According to r2SCAN+rVV10, SnVS4 (space group R3m) has a volume of the unit cell (hexagonal axes, 18 atoms) of 362.3 Å³.